Simulation summary

DFT-r2SCAN gives SrCuAl (space group P4/nmm, #129) a ⟨q_Bader⟩(Sr) of 1.22 e, a ⟨q_Bader⟩(Cu) of -2.20 e and a ⟨q_Bader⟩(Al) of 0.98 e.
DFT-r2SCAN predicts that AgZn4Pd2AuO8(021) surface (space group Pmmm, #47) has a surface formation energy of 1.0 J/m².
DFT-r2SCAN gives Mg2SiO4 (dimagnesium silicate) (space group I-42d, #122) a shortest Si–O distance of 1.64 angstrom and a shortest Mg–O distance of 1.97 angstrom.
r²SCAN + spin-orbit coupling predicts that hole transport in Sr2Zn2As3 (space group C2/m, #12) (remark: The undoped crystal's own electrons and holes change the coefficient by 10 μV/K or more up to 10¹⁹ per cm³ at 600 K and up to 10¹⁹ at 900 K, and the second set's often at heavier doping and lower temperature too. Those values hang on the gap, and on giving electrons and holes the same relaxation time. r2SCAN usually makes a gap too narrow. HSE06 gives these bands a gap of 0.65 eV) has a thermoelectric power at 300 K and a carrier density of 1e+18 cm⁻³ of 488 μV K⁻¹, a thermoelectric power at 300 K and a carrier density of 1e+19 cm⁻³ of 292 μV K⁻¹, a thermoelectric power at 300 K and a carrier density of 1e+20 cm⁻³ of 103 μV K⁻¹ and a thermoelectric power at 300 K and a carrier density of 1e+21 cm⁻³ of 3 μV K⁻¹.
r²SCAN+U predicts that Hg3MoSe2F6 (space group P-1, #2) has an energy above the hull (EAH) of 0.0 meV atom⁻¹, a mass density of 7.11 g/cm^3 and a formation energy E_f calculated with spin–orbit coupling (SOC) of -1.728 eV/atom.
DFT-HSE06 gives Y5ScAl2O2 (space group Amm2, #38) an enthalpy of formation of -1.4 eV/atom.
DFT-HSE06 gives Li2CuF6 (space group P42/mnm, #136) a calculated band gap of 2.0 eV.
DFT-r2SCAN gives Ti6MnIn2 (space group P-62m, #189) an In 5p PDOS per atom integrated over occupied states of 2.7 and a mean energy of the filled indium 5p states measured from the Fermi level of -2.29 eV.
DFT-r2SCAN gives Hf4IrAg (space group P4/mmm, #123) an ε_2 at 3 eV excluding the intraband (Drude) term of 17 and an ε_2 at 5 eV excluding the intraband (Drude) term of 10.
r²SCAN+U+rVV10 shifted to the HSE06 gap gives VF4 (vanadium(IV) fluoride) (space group C2/m, #12) a refractive index at 589 nm for light polarized at 10° to a of 1.52, a refractive index along the b axis at 589 nm of 1.65 and a refractive index approximately perpendicular to (001) at a wavelength of 589 nm of 1.91.
DFT-r2SCAN predicts that K3TlF6 (space group P21/c, #14) has an energy above the hull (EAH) of 0.0 meV atom⁻¹, an energy of cohesion of 3.65 eV/atom, a mass density of 3.95 g/cm^3 and a formation energy E_f calculated with spin–orbit coupling (SOC) of -2.650 eV/atom.
DFT-r2SCAN predicts that SrRuO3 (monostrontium ruthenate) (space group P21/m, #11) has a shortest Ru–O distance of 1.82 angstrom and a shortest Sr–O distance of 2.45 angstrom.